Simulation summary

## InGa2P2As (I-4m2)
GFN1-xTB (tight binding) results
conventional cell volume (Z = 2): 283.7 Å³